Computed values

Q: What does r²SCAN give for orthorhombic Ag3Br2F (Cmc2_1)?
A: The calculated band gap E_g is 0.85 eV.

Task: estimate the r2SCAN+rVV10 result for RaSe3 (P-421m).
Answer: Se 4p orbital occupancy per atom 4.6 and occupied Se 4p band center relative to the valence band maximum -2.44 eV